Simulation summary

compound & method & remark & work of interfacial separation [J/m²] \\
\hline
B2 TbMg(100) deposited on tetragonal AgAlS$_{2}$(101) & r²SCAN+rVV10 & this method failed a lab check: work of separation & 2.61 \\